DFT results

InLa4SbS9 in P4_12_12 by revPBE+D3 => heat of formation -1.74 eV per atom
Sc4MnMgS8 in R3m by r2SCAN meta-GGA => F_vib including zero-point energy at 50 K 40 meV per atom, F_vib including zero-point energy at 100 K 38 meV per atom, F_vib including zero-point energy at 200 K 24 meV per atom, F_vib including zero-point energy at 298 K 0.0 meV per atom, F_vib including zero-point energy at 600 K -114 meV per atom, F_vib including zero-point energy at 1000 K -325 meV per atom
ZnHg2Te3 in Imm2 by r2SCAN meta-GGA => calculated density 7.14 g cm⁻³, decomposition energy (negative if stable) 8 meV per atom, cohesive energy per atom 1.85 eV per atom
Mg2ScY in P4/mmm by r2SCAN meta-GGA => Fermi-level density of states 0.99 per eV per atom
SnAlAgS4 in I-4 by TASK => theoretical Eg (direct) 2.819 eV
C19H16ClNO in P-1 by r²SCAN+rVV10 => electron DOS mass mde 2.3 m_e, effective density of states in the conduction band at room temperature 9e+19 cm⁻³, gap to the next-higher conduction band 0.21 eV, effective mass of holes 2.0 m_e, effective hole mass for density of states calculations 2.4 m_e, 300 K effective density of valence-band states NV 9.6e+19 cm⁻³
P63/mmc Ti2AlN(0001) on F-43m AlP(110), fit 2 by r²SCAN+rVV10 => shortest distance across the interface 2.40 Å, potential step due to the interface dipole 0.436 eV
MnBi6Te10 in R-3m, T/K = 300 by r²SCAN+rVV10 => size of cubic forces relative to harmonic forces in per cent for classical thermal motion 22, 100 × τ_4ph⁻¹/τ_total⁻¹ for heat-carrying modes 8, coherences' conductivity κC as a percentage of total lattice thermal conductivity 17
Ni9ZnO10(120) slab in P-1, on: anion, u: Ni 5.5 by r²SCAN+U with 5.5 eV on Ni => H adsorption energy at an anion site 1.05 eV
TiBaAs2O8 in P-3m1 by HSE06 hybrid DFT => lowest q = 0 optical phonon frequency ν_opt (minus sign if imaginary) -88.30 cm^-1
Hg6Cd2Sr in Immm by r2SCAN meta-GGA (remark: without LO-TO splitting) => highest phonon wavenumber at q = 0 (without LO–TO splitting) 112 cm^-1
NiSi3P2 in P1 by r2SCAN meta-GGA => ħω_p 0.83 eV, √⟨v_F²⟩ 3.56 ×10⁵ m/s, product of resistivity and mean free path 264 ×10⁻¹⁶ Ω m², lowest Drude plasma frequency 0.59 eV, largest principal plasma frequency 0.97 eV, resistivity × MFP along the best axis 210 ×10⁻¹⁶ Ω m²
Al7S10(10-10) slab in R32, top layer S (out of Al3S), then a half layer of S, Al (out of AlS), AlS2, S, S (out of AlS), a half layer of S, 3 Al (out of Al3S) and S by r2SCAN meta-GGA => displacement of surface sulfur atoms away from the middle of the slab 0.12 Å
rock-salt KCl by HSE06 hybrid DFT => theoretical band gap 6.60 eV; vs measured: band gap 8.7 eV (rock salt, mostly low-temperature values)
Bi3Mg4Rb in P4/mmm by DFT (PBEsol) => lowest q = 0 optical phonon frequency ν_opt (minus sign if imaginary) 38.97 cm^-1, average κL at room temperature 1.250 W m⁻¹ K⁻¹, phonon thermal conductivity perpendicular to the c-axis at room temperature 1.665 W m⁻¹ K⁻¹, κL along the c axis at room temperature 0.420 W m⁻¹ K⁻¹, κl,avg (300 K, no isotope scattering) 1.287 W m⁻¹ K⁻¹
a-(SiO2)0.763(GeO2)0.161(Al2O3)0.075 by r²SCAN+rVV10 (remark: a learned potential made the glass; this method failed its lab check; its conductivities tend to be low) => vibrational thermal conductivity at 600 K in the Allen–Feldman model 0.966 W m⁻¹ K⁻¹
NaCa4B3O9 in Ama2 by r2SCAN meta-GGA => Vzz at the Na nucleus 0.43 ×10²¹ V/m², electric field gradient asymmetry η at the sodium nucleus 0.70, magnitude of CQ(Na) 1.09 MHz, highest zero-field quadrupole resonance frequency of the Na nuclei 0.587 MHz
Tl2YBa in P4/mmm by r2SCAN meta-GGA => unscreened free-carrier plasma energy ħω_p 4.36 eV, unscreened plasma energy (minimum over polarisation directions) 3.05 eV, lowest plasmon energy ħω_pl 9.96 eV, LSPR quality factor −ε′/ε″ (λ = 633 nm) 0.38, solar absorptance αs (opaque) 41 %, fraction of daylight transmitted by a 10-nm-thick film 26 %
NpCu2Ba2Se5 in C2/m by r²SCAN+rVV10 => magnitude of CQ(Cu) 8.88 MHz, highest zero-field quadrupole resonance frequency of the Cu nuclei 4.49 MHz
BiHf3 in Pm-3n by DFT-LDA => heat of formation -0.10 eV per atom
AgZn2BO4 in I-42m by r2SCAN meta-GGA (remark: without LO-TO splitting) => highest phonon wavenumber at q = 0 (without LO–TO splitting) 869 cm^-1
Ni2MnTi3P6O24 in R3, T/K = 300 by r²SCAN+U => lattice thermal conductivity along the a axis within a single 100 nm grain 1.9 W m⁻¹ K⁻¹, b-axis κph within one 100 nm crystallite 1.9 W m⁻¹ K⁻¹, c-axis κph within one 100 nm crystallite 1.6 W m⁻¹ K⁻¹
HfZrCu6 in R-3 by r2SCAN meta-GGA => avg. Bader charge (Hf) 1.55 e, avg. Bader charge (Zr) 1.54 e, avg. Bader charge (Cu) -0.52 e
ordered InTe0.5Se0.5 in P-6m2, T/K = 300 by r²SCAN+rVV10 => κ-weighted median phonon group velocity for transport along the most conductive direction 1.2 km/s, median τph (heat carriers, highest-κ direction) 37 ps
DyPtSn in P-62m by r2SCAN meta-GGA => wavelength at the reflectance minimum 460 nm, reflectance at the local minimum of the reflection spectrum 40 %
FeTeO3F(010) slab in P2_1/c, top layer F (out of O2F), then a half layer of Fe, Te, O, O2F, 2 O (out of O2F) and O by r²SCAN+U => energy of occupied surface states above the valence band maximum 0.12 eV, E_CBM − ESS (lowest unoccupied surface state) 0.12 eV, isotropic surface stress f (tensile positive) -0.3 N/m
SrBaNI in R-3m by r²SCAN+rVV10 shifted to the HSE06 gap => theoretical absorption onset energy minus bandgap 0.19 eV, threshold energy for direct absorption of 10 per micrometer 3.21 eV, absorption coefficient at 589 nm from direct transitions 0.00 per μm, ideal solar cell efficiency for a 0.5 μm thick absorber with direct absorption only 11.1 %
vacancy-ordered double perovskite PdRb2Br6 in Fm-3m, n-type carriers by HSE06 + spin-orbit coupling => S (600 K, doping 1e+18 cm⁻³) -571 uV/K, S (600 K, doping 1e+19 cm⁻³) -374 uV/K, S (600 K, doping 1e+20 cm⁻³) -188 uV/K, S (600 K, doping 1e+21 cm⁻³) -55 uV/K
In2O5P in P-1 by GW (G0W0 from r²SCAN) => theoretical band gap 4.06 eV
Fm-3m LaMg3(100) on P63/mmc Mg(10-10) by r²SCAN+rVV10 => work per unit area to separate the interface into two free surfaces 1.55 J m-2, shortest distance across the interface 2.88 Å, work function difference (LaMg3 minus Mg) -0.45 eV
Bi2SeS2 in R-3m by rev-vdW-DF2 => volume per atom 27.2 A^3/atom
hexagonal InN(11-20) deposited on cubic CoCr2O4(100) by r²SCAN+rVV10 => work per unit area to separate the interface into two free surfaces 2.50 J m-2, shortest distance across the interface 1.90 Å, potential step due to the interface dipole -1.08 eV